Calculated properties

Compound	Symmetry	Theory	Result
monoclinic Ba6Pt3Bi	P21/m, #11	DFT-r2SCAN	resistivity times mean free path along worst axis 98.1 ×10⁻¹⁶ Ω m²
rhombohedral YMgPt4Ga2	R-3m, #166	DFT-r2SCAN	resistivity times mean free path along worst axis 27.0 ×10⁻¹⁶ Ω m²
tetragonal Co3P2	P-4m2, #115	DFT-r2SCAN	resistivity times mean free path along worst axis 15.9 ×10⁻¹⁶ Ω m²; spin polarisation of current 6 %
Pd5AlGe	P4/mmm	DFT-r2SCAN	resistivity times mean free path along worst axis 16.2 ×10⁻¹⁶ Ω m²